r2SCAN+U predicts that nickel dioxide [Pnnm] has an atomic volume of 9.2 Å³/atom.

DFT-PBEsol predicts that Sr3Mg2P4 [C2/m] (+2% biaxial strain in the (100) plane) has an atomic volume of 24.6 Å³/atom.

DFT-r2SCAN gives CrVSe3 [P21/m] an atomic volume of 20.3 Å³/atom.

r2SCAN+U+rVV10 predicts that PbTi3(P2O7)4 [R3] has an atomic volume of 12.8 Å³/atom.

r2SCAN+U gives chromium oxide (Cr8O21) [P-1] an atomic volume of 14.0 Å³/atom.

r2SCAN+U predicts that potassium sodium manganese oxide (KNaMnO2) [Cccm] has an atomic volume of 15.5 Å³/atom.

r2SCAN+U+rVV10 gives Cu2(HCO3)(NO3)3 [P-1] an atomic volume of 10.8 Å³/atom.

DFT-r2SCAN predicts that titanium niobium carbide (TiNbC2) [P4/mmm] has an atomic volume of 10.7 Å³/atom.